Computed values

[HSE] VTi3CN (Imm2, orthorhombic): average volume per atom = 12.2 Å3/atom
[r²SCAN] CuPt4Ni2Co (P4mm, tetragonal): average volume per atom = 13.3 Å3/atom
[r²SCAN] Sn2AuAgSc2 (Pm, monoclinic): average volume per atom = 22.6 Å3/atom
[r²SCAN] YNi2Zn10 (Fmmm): average volume per atom = 14.4 Å3/atom